Calculated properties

At the PBE0 level, the V_Ga-Be_Ga associate in β-Ga2O3 (remark: Be_Ga–v_Ga(0) can rearrange into a lower defect; Be_Ga–v_Ga can rearrange into a lower defect) shows an ε(0/2-) − E_v of 2.08 eV. According to r2SCAN with HSE06 band edges, F on O's site in rutile SnO2 (space group P42/mnm) (remark: further charges may be stable) has an ε(+/0) − E_v of 2.82 eV and an E_c − ε(+/0) of 0.03 eV. At the r2SCAN+rVV10 with HSE06 band edges level, In_Cd in HgCd3Te4 (space group No. 121) (on the 2b lattice site at 0, 0, 0.5) shows an ε(+/0) − E_v of 1.14 eV and an E_c − ε(+/0) of 0.01 eV. According to hybrid DFT (HSE06), V_Ag in AgZn2InS4 (space group No. 121) has an ε(0/-) − E_v of 0.12 eV and an E_c − ε(0/-) of 2.06 eV. According to r2SCAN+rVV10 with HSE06 band edges, interstitial H in In2GeSe (space group I-42d) has an ε(+/0) − E_v of 0.48 eV and an E_c − ε(+/0) of 0.00 eV. According to r2SCAN+rVV10 with HSE06 band edges, O_As in InGa3As4 (space group No. 215) has an ε(+/-) − E_v of 0.69 eV and an E_c − ε(+/-) of 0.31 eV. At the hybrid DFT (HSE06) level, V_N in Ga2AlN3 (space group No. 44) (Wyckoff position 4d (0, 0.16, 0.76)) shows an ε(0/-) − E_v of 3.55 eV and an E_c − ε(0/-) of 0.22 eV. According to DD-RSH-CAM, Zr_Sc in 2H-CuScO2 (space group No. 194) has an ε(+/-) − E_v of 3.46 eV and an E_c − ε(+/-) of 1.22 eV. At the DFT (r2SCAN) level, Ga_Si in amorphous silicon-nitrogen-oxygen (36.4 at.% Si, 18.2 at.% N and 45.5 at.% O) (site-to-site average) (remark: the same calculation in HSE06 failed its lab check in oxides; a learned potential made the glass) shows an ε(0/-) − E_v of 0.36 eV and an ε(-/2-) − E_v of 4.59 eV. At the r2SCAN with HSE06 band edges level, Ru_C in Si2(CN2)N2 (space group No. 41) shows an ε(2+/+) − E_v of 0.19 eV, an E_c − ε(2+/+) of 5.58 eV, an ε(+/0) − E_v of 2.18 eV, an E_c − ε(+/0) of 3.59 eV, an ε(0/-) − E_v of 2.60 eV and an E_c − ε(0/-) of 3.18 eV. According to hybrid DFT (HSE06), Se vacancy in Mg4Se3S (space group Pmn21) (site 2a at 0 0.16 0.62) has an ε(2+/0) − E_v of 2.23 eV and an E_c − ε(2+/0) of 1.63 eV. At the DD-RSH-CAM level, V_C in Mg2C3 (space group No. 12) (position 2a, x/a = 0, y/b = 0, z/c = 0) (remark: further charges may be stable) shows an ε(2+/+) − E_v of 1.58 eV, an E_c − ε(2+/+) of 1.04 eV, an ε(+/0) − E_v of 1.61 eV, an E_c − ε(+/0) of 1.01 eV, an ε(0/-) − E_v of 2.02 eV and an E_c − ε(0/-) of 0.60 eV.